DFT results

We ran r2SCAN on LaFeCo$_{3}$B [P6/mmm] and found that its volume scaling exponent of the magnetic moment is 1.58 and its inverse volume compressibility is 147 GPa. We ran r2SCAN on VWPd$_{4}$ [P4/mmm] and found that its volume scaling exponent of the magnetic moment is 1.60 and its inverse volume compressibility is 197 GPa. When Y2FeNi9 [Cmmm] is calculated with r2SCAN, the volume scaling exponent of the magnetic moment is 0.90 and the inverse volume compressibility is 159 GPa. We ran r2SCAN on Fe$_{4}$Co$_{4}$Ni$_{5}$ [I4/m] and found that its volume scaling exponent of the magnetic moment is 0.48 and its inverse volume compressibility is 202 GPa.